Computed values

crystal & space group & theory & RPA exfoliation energy [meV Å⁻²] \\
\hline
Bi$_3$SCl$_7$ & P3m1 & the RPA on parting layers (on PBEsol's orbitals, with r²SCAN+D4's spacing and relaxation) & 9.9 \\